Within r²SCAN, Ag₃Bi (space group P6₃/mmc) is found to have an interband ε2 (0.5 eV) of 64, an interband ε2 (0.75 eV) of 55, an interband ε2 (1 eV) of 57, an interband ε2 (1.25 eV) of 40, an interband ε2 (1.5 eV) of 24 and an interband ε2 (2 eV) of 19.
Within r²SCAN, V6InSi (space group Pm-3) is found to have an interband ε2 (3 eV) of 19 and an interband ε2 (5 eV) of 9.2.
Ti6IrSe2 (space group P-62m) was studied in r²SCAN, where its interband ε2 (0.5 eV) equals 64, its interband ε2 (0.75 eV) equals 64, its interband ε2 (1 eV) equals 37, its interband ε2 (1.25 eV) equals 39, its interband ε2 (1.5 eV) equals 35 and its interband ε2 (2 eV) equals 28.
La2Pd6GaB (space group Pmmn) was studied in r²SCAN, where its interband ε2 (3 eV) equals 11 and its interband ε2 (5 eV) equals 7.7.
Within r²SCAN, YScPd4Zn2 (space group R-3m) is found to have an interband ε2 (0.5 eV) of 61, an interband ε2 (0.75 eV) of 20, an interband ε2 (1 eV) of 15, an interband ε2 (1.25 eV) of 14, an interband ε2 (1.5 eV) of 8.2 and an interband ε2 (2 eV) of 8.1.
TaNi6Zn5 (space group Cmmm) was studied in r²SCAN, where its interband ε2 (0.5 eV) equals 45, its interband ε2 (0.75 eV) equals 33, its interband ε2 (1 eV) equals 33, its interband ε2 (1.25 eV) equals 32, its interband ε2 (1.5 eV) equals 36 and its interband ε2 (2 eV) equals 31.
Within r2SCAN+rVV10, UAsTe (space group P4/nmm) is found to have an interband ε2 (3 eV) of 11 and an interband ε2 (5 eV) of 9.7.
Within r²SCAN, Au₆Sn₂Ge (space group C2/m) is found to have an interband ε2 (0.5 eV) of 103, an interband ε2 (0.75 eV) of 81, an interband ε2 (1 eV) of 60, an interband ε2 (1.25 eV) of 42, an interband ε2 (1.5 eV) of 31 and an interband ε2 (2 eV) of 21.
YSc₂Mg₆ (space group P6/mmm) was studied in r²SCAN, where its interband ε2 (3 eV) equals 7.2 and its interband ε2 (5 eV) equals 5.4.
YRhAu₂ (space group I4̄m2) was studied in r²SCAN, where its interband ε2 (3 eV) equals 15 and its interband ε2 (5 eV) equals 10.
Within r²SCAN, Ti₆AlC₄ (space group Cmcm) is found to have an interband ε2 (3 eV) of 15 and an interband ε2 (5 eV) of 10.
Within r²SCAN, LaAgAl₂ (space group R3̄m) is found to have an interband ε2 (3 eV) of 13 and an interband ε2 (5 eV) of 7.6.